DFT results

[DFT (r2SCAN)] ScZrP2 [P4/mmm], (110) slab, film 5.2 angstroms in thickness (remark: doubtful): workfunction = 3.74 eV
[DFT (r2SCAN)] holmium dodecaboride [Fm-3m], (100) slab, terminated by 4 B over 4 B: workfunction = 5.13 eV [measured: HoB12 (phase not stated): work function = 4.43 eV (compact sample, effective value at 1900 K, thermionic emission)]